{"formula": "hexagonal LaHICl", "sg": "P63mc, hexagonal", "case": "at a temperature of 600 K", "xc": "r2SCAN+rVV10", "force from third-order IFCs as % of that from second-order IFCs at classical thermal displacements": 29, "4ph percentage of the scattering rate of heat-carrying modes": 12, "percentage contribution of tunneling to thermal conductivity": 3}
{"formula": "monoclinic WP3O9", "sg": "Cc, monoclinic", "case": "at a temperature of 300 K", "xc": "r2SCAN+U", "force from third-order IFCs as % of that from second-order IFCs at classical thermal displacements": 13}
{"formula": "BaTb2O4", "sg": "Pnma", "case": "at 300 K", "xc": "r²SCAN", "force from third-order IFCs as % of that from second-order IFCs at classical thermal displacements": 16, "4ph percentage of the scattering rate of heat-carrying modes": 6, "percentage contribution of tunneling to thermal conductivity": 7}
{"formula": "monoclinic KNaZnP2O7", "sg": "P21/c, monoclinic", "case": "at a temperature of 300 K", "xc": "r²SCAN", "force from third-order IFCs as % of that from second-order IFCs at classical thermal displacements": 15, "4ph percentage of the scattering rate of heat-carrying modes": 27, "percentage contribution of tunneling to thermal conductivity": 45}
{"formula": "trigonal CsW3Br3Cl4", "sg": "P-31c, trigonal", "case": "at a temperature of 300 K", "xc": "r2SCAN+U+rVV10", "force from third-order IFCs as % of that from second-order IFCs at classical thermal displacements": 15, "4ph percentage of the scattering rate of heat-carrying modes": 18, "percentage contribution of tunneling to thermal conductivity": 37}
{"formula": "trigonal Ca2NiMnO6", "sg": "P312, trigonal", "case": "at a temperature of 300 K", "xc": "r2SCAN+U", "force from third-order IFCs as % of that from second-order IFCs at classical thermal displacements": 14, "4ph percentage of the scattering rate of heat-carrying modes": 6, "percentage contribution of tunneling to thermal conductivity": 2}
{"formula": "orthorhombic MgScGaO4", "sg": "Imma, orthorhombic", "case": "at a temperature of 300 K", "xc": "r²SCAN", "force from third-order IFCs as % of that from second-order IFCs at classical thermal displacements": 17, "4ph percentage of the scattering rate of heat-carrying modes": 3, "percentage contribution of tunneling to thermal conductivity": 2}
{"formula": "orthorhombic SrCuScTe2Se", "sg": "Cmcm, orthorhombic", "case": "at a temperature of 300 K", "xc": "r2SCAN+rVV10", "force from third-order IFCs as % of that from second-order IFCs at classical thermal displacements": 21, "4ph percentage of the scattering rate of heat-carrying modes": 9, "percentage contribution of tunneling to thermal conductivity": 8}
{"formula": "rhombohedral LaY2ScSe6", "sg": "R3, rhombohedral", "case": "at a temperature of 600 K", "xc": "r2SCAN+rVV10", "force from third-order IFCs as % of that from second-order IFCs at classical thermal displacements": 28, "4ph percentage of the scattering rate of heat-carrying modes": 15, "percentage contribution of tunneling to thermal conductivity": 30}
{"formula": "tetragonal Ag2GaAlO4", "sg": "I-4, tetragonal", "case": "at a temperature of 300 K", "xc": "r²SCAN", "force from third-order IFCs as % of that from second-order IFCs at classical thermal displacements": 19, "4ph percentage of the scattering rate of heat-carrying modes": 40, "percentage contribution of tunneling to thermal conductivity": 29}
{"formula": "monoclinic TiVO4", "sg": "Cm, monoclinic", "case": "at a temperature of 300 K", "xc": "r2SCAN+U", "force from third-order IFCs as % of that from second-order IFCs at classical thermal displacements": 14, "4ph percentage of the scattering rate of heat-carrying modes": 6, "percentage contribution of tunneling to thermal conductivity": 3}
{"formula": "orthorhombic BaB4S7", "sg": "Pmn21, orthorhombic", "case": "at a temperature of 300 K", "xc": "r²SCAN", "force from third-order IFCs as % of that from second-order IFCs at classical thermal displacements": 14, "4ph percentage of the scattering rate of heat-carrying modes": 6, "percentage contribution of tunneling to thermal conductivity": 4}
{"formula": "orthorhombic Ca2Sb2O7", "sg": "Imma, orthorhombic", "case": "at a temperature of 300 K", "xc": "r²SCAN", "force from third-order IFCs as % of that from second-order IFCs at classical thermal displacements": 14, "4ph percentage of the scattering rate of heat-carrying modes": 20, "percentage contribution of tunneling to thermal conductivity": 23}
{"formula": "tetragonal K2ZnP2O7", "sg": "P42/mnm, tetragonal", "case": "at a temperature of 300 K", "xc": "r²SCAN", "force from third-order IFCs as % of that from second-order IFCs at classical thermal displacements": 14, "4ph percentage of the scattering rate of heat-carrying modes": 17, "percentage contribution of tunneling to thermal conductivity": 29}
{"formula": "monoclinic Pt6Si5", "sg": "P21/m, monoclinic", "case": "at a temperature of 600 K", "xc": "r²SCAN", "force from third-order IFCs as % of that from second-order IFCs at classical thermal displacements": 25, "4ph percentage of the scattering rate of heat-carrying modes": 16, "percentage contribution of tunneling to thermal conductivity": 28}
{"formula": "trigonal CaAl2Ge2O8", "sg": "P-3, trigonal", "case": "at a temperature of 600 K", "xc": "r²SCAN", "force from third-order IFCs as % of that from second-order IFCs at classical thermal displacements": 21, "4ph percentage of the scattering rate of heat-carrying modes": 24, "percentage contribution of tunneling to thermal conductivity": 16}
{"formula": "orthorhombic CaBi2Ta2O9", "case": "at a temperature of 300 K", "xc": "r²SCAN", "force from third-order IFCs as % of that from second-order IFCs at classical thermal displacements": 15, "4ph percentage of the scattering rate of heat-carrying modes": 16, "percentage contribution of tunneling to thermal conductivity": 41}
{"formula": "cubic FeN", "sg": "F-43m, cubic", "case": "at a temperature of 600 K", "xc": "r²SCAN", "remark": "These force constants put the top of the spectrum at 581 cm⁻¹, where frozen waves give 616, so the fit is doubtful", "force from third-order IFCs as % of that from second-order IFCs at classical thermal displacements": 27, "4ph percentage of the scattering rate of heat-carrying modes": 35, "percentage contribution of tunneling to thermal conductivity": 0.00}
{"formula": "Ba2SrBi2", "sg": "Cmc21", "case": "at 300 K", "xc": "r2SCAN+rVV10", "force from third-order IFCs as % of that from second-order IFCs at classical thermal displacements": 20, "4ph percentage of the scattering rate of heat-carrying modes": 9, "percentage contribution of tunneling to thermal conductivity": 13}
{"formula": "tetragonal LaPS4", "sg": "I41/acd, tetragonal", "case": "at a temperature of 300 K", "xc": "r2SCAN+rVV10", "force from third-order IFCs as % of that from second-order IFCs at classical thermal displacements": 17, "4ph percentage of the scattering rate of heat-carrying modes": 6, "percentage contribution of tunneling to thermal conductivity": 10}
{"formula": "monoclinic ZnMnSi2O6", "sg": "C2/c, monoclinic", "case": "at a temperature of 600 K", "xc": "r2SCAN+U", "force from third-order IFCs as % of that from second-order IFCs at classical thermal displacements": 20, "4ph percentage of the scattering rate of heat-carrying modes": 15, "percentage contribution of tunneling to thermal conductivity": 26}
{"formula": "monoclinic LiErP4O12", "sg": "C2/c, monoclinic", "case": "at a temperature of 300 K", "xc": "r²SCAN", "force from third-order IFCs as % of that from second-order IFCs at classical thermal displacements": 13, "4ph percentage of the scattering rate of heat-carrying modes": 12, "percentage contribution of tunneling to thermal conductivity": 14}
{"formula": "Cu2InAlSe3S", "sg": "P1", "case": "at 300 K", "xc": "r²SCAN", "force from third-order IFCs as % of that from second-order IFCs at classical thermal displacements": 22, "4ph percentage of the scattering rate of heat-carrying modes": 14, "percentage contribution of tunneling to thermal conductivity": 2}
{"formula": "orthorhombic LiAlB14", "sg": "Imma, orthorhombic", "case": "at a temperature of 600 K", "xc": "r²SCAN", "force from third-order IFCs as % of that from second-order IFCs at classical thermal displacements": 17}